compound	space group	method	result
sarcopside-type nickel orthophosphate	-	hybrid DFT (HSE06)	highest vibration at Γ, without the longitudinal shift, in HSE06 1155 cm⁻¹; scattering efficiency of the strongest Raman line above 50 cm⁻¹ in HSE06 45.0 10⁻⁹ per cm and steradian; scattering efficiency of all the Raman lines above 50 cm⁻¹, longitudinal ones aside, in HSE06 134.7 10⁻⁹ per cm and steradian; share of the strongest Raman line in the spectrum's area, in HSE06 33 %; frequency of the strongest Raman line in HSE06 981 cm⁻¹
tetragonal BaAg2O2	I41/amd, No. 141	hybrid DFT (HSE06)	highest vibration at Γ, without the longitudinal shift, in HSE06 517 cm⁻¹